orthorhombic BeAu2SiS4 (space group I222, orthorhombic) by r²SCAN → total magnetic moment per atom 0.00 μB/atom
perovskite SrOsO3 (space group Pnma, orthorhombic) by r²SCAN → total magnetic moment per atom 0.40 μB/atom
cubic FeNi intermetallic (space group Fd-3m, cubic) by r²SCAN → total magnetic moment per atom 1.75 μB/atom [experimental value: Fe0.5Ni0.5 (alloy, Fm-3m): saturation moment per atom 1.56 μB (single crystal, 300 K, disordered, volume magnetization)]
cubic LaMo2Al20 intermetallic (space group Fd-3m, cubic) by r²SCAN → total magnetic moment per atom 0.00 μB/atom
Co4GaSn3 (space group Pmmm) by LDA → total magnetic moment per atom 0.37 μB/atom
rhombohedral HfH2Te (space group R-3m, rhombohedral) by r²SCAN+rVV10 → total magnetic moment per atom 0.00 μB/atom
trigonal Ca2MnZnO2SeS (space group P3m1, trigonal) by GGA-PBEsol (remark: doubtful: a reported test of magnetic order or of stability may not show what is said of it) → total magnetic moment per atom 0.62 μB/atom
orthorhombic Cr3Pt5 intermetallic (space group Cmmm, orthorhombic) by r²SCAN → total magnetic moment per atom 0.40 μB/atom
trigonal Gd2O2Se (space group P-3m1, trigonal) by r²SCAN → total magnetic moment per atom 0.00 μB/atom
MnN2Se2 (space group P-3m1) by LDA → total magnetic moment per atom 0.53 μB/atom
GdNiSn4Ge2 (space group R-3m) by GGA-PBEsol → total magnetic moment per atom 0.87 μB/atom
orthorhombic Sr5Ta2O10 (strontium tantalum oxide) (space group Cmc21, orthorhombic) by r²SCANh → total magnetic moment per atom 0.00 μB/atom